[r2SCAN+rVV10] Re(10-11) on ZnSiAs2(110): shortest distance across = 2.39 Å, interface dipole = 0.61 eV
[MEAM (force field)] tetragonal Mn-Co-Ni compound Mn4Co3Ni [No. 139] (remark: without LO-TO splitting): highest zone-center phonon frequency = 264 cm⁻¹
[SCAN] Sc2SeTe [R-3m]: volume = 22.8 Å³ per atom
[r2SCAN] cubic Hf-Ir-Pd compound Hf2IrPd [No. 225]: unscreened plasma energy of free electrons = 5.37 eV, lowest plasmon = 12.52 eV, plasmonic quality −ε1/ε2 at 633 nm = 0.99, sunlight absorbed by an opaque piece = 38 %, daylight through a 10 nm film = 53 %, mean interband ε2 from 800 to 2500 nm = 37
[r2SCAN+rVV10] Im-3m Mo(100) on Cm B4C(010): shortest distance across = 2.12 Å, interface dipole = -0.918 eV
[r2SCAN+rVV10] hexagonal Mo3SnSiN5 [No. 189]: density = 7.35 g/cm³, energy above competing phases = 365 meV/atom, cohesive energy = 5.43 eV/atom, states at Fermi level = 0.52 per eV per atom
[r2SCAN with HSE06's shift] amorphous In58Sn27Ga15 oxide (remark: a learned potential made the glass): refractive index at 633 nm = 2.099
[r2SCAN] trigonal Ti8C3As2N3 [No. 164]: shear modulus = 140 GPa, Young's modulus = 348 GPa, Poisson ratio = 0.24, density = 5.58 g/cm³, hydrostatic bulk modulus = 224 GPa, universal anisotropy index = 0.17
[r2SCAN+rVV10] Mg(0001) on Mn2Au(110): work of separation = 2.03 J/m², shortest distance across = 2.62 Å, contact potential = -0.829 eV
[HSE06+D3(BJ)] C54H58Sn2 [P-1] (remark: doubtful: it includes the strain energy of another functional's geometry): formation energy = -0.02 eV per atom
[r2SCAN with spin–orbit coupling] monoclinic discandium trisulfide [No. 15]: undoped Seebeck coefficient (best conducting, 900 K) = -272 μV/K, undoped Seebeck coefficient (second, 600 K) = -519 μV/K, undoped Seebeck coefficient (second, 900 K) = -470 μV/K, undoped Seebeck coefficient (third, 900 K) = -237 μV/K
[HSE06 on a learned potential's paths] stannite copper cobalt tin sulphide, migration of the Cu interstitial, ion charge: 1, path: the easiest: migration barrier = 0.25 eV
[r2SCAN+rVV10] Mo(111) on Cu(111): work of separation = 3.49 J/m², shortest distance across = 2.38 Å, contact potential = -0.95 eV
[r2SCAN+rVV10] Li4BaTe3 [R-3m]: density = 4.06 g/cm³, energy above competing phases = 14 meV/atom, cohesive energy = 3.42 eV/atom
[r2SCAN+rVV10] tetragonal rubidium potassium indium telluride (RbKIn2Te4) [No. 97]: volume = 35.0 Å³ per atom
[r2SCAN with HSE06's shift] melt-quenched amorphous Ge41S30Se5Te24 (remark: a learned potential made the glass): refractive index at 1550 nm = 3.290
[r2SCAN+rVV10] monoclinic La6GeAs3S2 [No. 12]: elastic constant (C46) = -8.9 GPa
[HSE06] monoclinic cadmium gallium tungsten oxide (CdGaWO5) [No. 15]: calculated band gap = 1.12 eV
[r2SCAN] tetragonal Cr-Rh-Pt compound CrRhPt2 [No. 123]: interband ε2 (0.5 eV) = 54, interband ε2 (0.75 eV) = 44, interband ε2 (1 eV) = 39, interband ε2 (1.25 eV) = 36, interband ε2 (1.5 eV) = 33, interband ε2 (2 eV) = 27
[HSE06 with spin–orbit coupling] tetragonal Zr-Ni-Ru-Bi compound Zr2NiRuBi2 [No. 122], holes: Seebeck coefficient at 300 K (doping 1e+18 per cm³) = 460 μV/K, Seebeck coefficient at 300 K (doping 1e+19 per cm³) = 274 μV/K, Seebeck coefficient at 300 K (doping 1e+20 per cm³) = 130 μV/K, Seebeck coefficient at 300 K (doping 1e+21 per cm³) = 65 μV/K
[HSE06] monoclinic InAgSeS [No. 9], Se vacancy (V_Se): transition level above valence band (+2/0) = 0.38 eV, transition level below conduction band (+2/0) = 0.84 eV
[r2SCAN] cubic barium iridium germanide (Ba3Ir4Ge4) [No. 217]: nearest neighbours (Ir–Ge) = 2.49 Å, nearest neighbours (Ba–Ge) = 3.22 Å
[r2SCAN+U+rVV10] cubic magnesium monoxide [No. 225]: lattice thermal conductivity in its best direction at 300 K by the Boltzmann equation in r2SCAN+U = 62.62 W/(m K), rise in the lattice thermal conductivity in r2SCAN+U with dispersion forces at 300 K with one isotope of each element = 15.4 %
[r2SCAN+U] monoclinic PuCs2I2Cl4 [No. 12]: energy above hull = 40 meV/atom, density = 4.22 g/cm³